Computed values

compound, space group, theory, conventional cell volume [Å³], number of formula units Z
SrHBr, P4/nmm, DFT (PBEsol), 125.3, 2